- graftonite-type Mn3(PO4)2 (space group P21/c): r2SCAN+U shear elastic modulus 37.8 GPa, E 98.4 GPa, lateral contraction ratio ν 0.30, mass per unit volume 3.76 g/cm³, modulus of hydrostatic compression 82.5 GPa, universal elastic anisotropy index 0.31; vs experiment: Mn3(PO4)2 (phase not stated): density = 3.798 g/cm³ (X-ray cell)
- BaSb2F12 (space group P-1): r2SCAN+rVV10 C11 55.5 GPa, C12 15.2 GPa, C13 15.4 GPa, C22 53.4 GPa, C23 17.8 GPa, C33 45.3 GPa
- Sn2Ru2CaB (space group P4/mmm), 119Sn Mössbauer spectrum: r2SCAN Sn Mössbauer shift δ (w.r.t. CaSnO3 or SnO2) 1.69 mm/s, Sn quadrupole splitting -0.25 mm/s, main component V_zz of the EFG tensor at Sn 3.03 ×10²¹ V/m², asymmetry parameter of the electric field gradient at Sn 0.00
- Li2TeCl6(11-23) slab (space group P-31m): r2SCAN+rVV10 specific surface energy 0.20 J m⁻²
- CdZnSi2P4 (space group I-4), holes: r2SCAN + spin-orbit coupling thermoelectric power at 900 K and a carrier density of 1e+18 cm⁻³ 744 μV K⁻¹, thermoelectric power at 900 K and a carrier density of 1e+19 cm⁻³ 546 μV K⁻¹, thermoelectric power at 900 K and a carrier density of 1e+20 cm⁻³ 351 μV K⁻¹, thermoelectric power at 900 K and a carrier density of 1e+21 cm⁻³ 172 μV K⁻¹
- MnCoMg14O16 (space group P4/mmm), neutral vacant Mn site (VMn), Mn-rich: r2SCAN+U change in net magnetisation 3 μ_B
- Co2Si-type SnPd2: PBEsol + spin-orbit coupling T_c using a Morel–Anderson pseudopotential μ* of 0.10 0.14 K, T_c using a Morel–Anderson pseudopotential μ* of 0.16 0.00 K
- Cu4PtCo3 (space group P2/m): EAM (force field) lowest zone-center optical phonon frequency (negative if imaginary) 82.80 1/cm
- Ir2RhCo2 (space group Cmmm): r2SCAN Co 3d PDOS per atom integrated over occupied states 7.6, mean energy of the filled cobalt 3d states measured from the Fermi level -3.09 eV, Rh 4d PDOS per atom integrated over occupied states 8.2, mean energy of the filled rhodium 4d states measured from the Fermi level -3.20 eV, Ir 5d PDOS per atom integrated over occupied states 8.0, mean energy of the filled iridium 5d states measured from the Fermi level -3.53 eV
- VMoSe2Te2 (space group Pm), nanosheet, 1L: rVV10 net spin moment 0.14 μB per atom
- CuGe3 (space group Pmma): r2SCAN net spin moment 0.00 μB per atom
- Sc8CN3 (space group R-3m), As in an interstitial position (As_{i}): r2SCAN binding energy of a single interstitial As atom 1.97 eV, excess volume of the cell with one added As atom over the pristine cell 22.0 Å3, difference in total cell magnetic moment (with minus without one interstitial As atom) 0.00 μ_B
- CoNiHgF6 (space group P-31c): r2SCAN+U asymmetry parameter of the electric field gradient at Ni 0.00, main component V_zz of the EFG tensor at Co 10.1 ×10²¹ V/m², asymmetry parameter of the electric field gradient at Co 0.00
- Cs3SbS4 (space group Pnma): r2SCAN+rVV10 density of states effective mass for electrons 0.80 m_0, effective DOS N_c (T = 300 K) 1.8e+19 cm⁻³, CB1–CB2 separation 0.19 eV, valence-band hole effective mass 11 m_0, m_h* (DOS) 7.3 m_0, valence-band effective DOS at 300 K 4.9e+20 cm⁻³
- InPbNaF6 (space group P42nm): r2SCAN enthalpy of formation -2.76 eV/atom
- Ru6Zr5Sb (space group Immm): r2SCAN shear elastic modulus 82.1 GPa, E 216 GPa, lateral contraction ratio ν 0.32, mass per unit volume 9.57 g/cm³, modulus of hydrostatic compression 196 GPa, universal elastic anisotropy index 0.02
- MnCd2Te3 (space group P3m1): r2SCAN+rVV10 energy above the convex hull 15 meV atom⁻¹, atomisation energy per atom 2.79 eV/atom, mass per unit volume 5.50 g/cm³, ΔE_f with SOC -0.510 eV/atom
- InZrHf2C (space group P4/mmm): PET-OMat-S (machine-learned potential) stiffness matrix element C44 56.60 GPa, isotropic Poisson ratio (VRH) 0.287, longitudinal sound speed in the polycrystalline material 4.714 km/s, transverse sound velocity v_t of the polycrystalline aggregate 2.578 km/s, Debye temperature from elastic constants 322.5 K
- Cu15Si4 (space group I-43d): r2SCAN main component V_zz of the EFG tensor at Si 0.12 ×10²¹ V/m², asymmetry parameter of the electric field gradient at Si 0.00
- PtHfS4 (space group P-3m1), under biaxial strain of -1% in the (0001) plane: HSE06+D3 lowest zone-center optical phonon frequency (negative if imaginary) 21.69 1/cm
- Rh4Sc3Ca (space group R-3m): r2SCAN interband ε_2 at 0.5 eV 43, interband ε_2 at 0.75 eV 40, interband ε_2 at 1 eV 39, interband ε_2 at 1.25 eV 26, interband ε_2 at 1.5 eV 15, interband ε_2 at 2 eV 11
- SnHfZnBa2O3 (space group P4/nmm): r2SCAN B_0 87 GPa
- Rh16Zr6Si7 (space group Fm-3m): r2SCAN interband ε_2 at 0.5 eV 100, interband ε_2 at 0.75 eV 49, interband ε_2 at 1 eV 49, interband ε_2 at 1.25 eV 46, interband ε_2 at 1.5 eV 30, interband ε_2 at 2 eV 25
- Ag3Y on a-ZrO2: r2SCAN with HSE06 band edges (remark: a learned potential made the glass; doubtful) p-type SBH 4.286 eV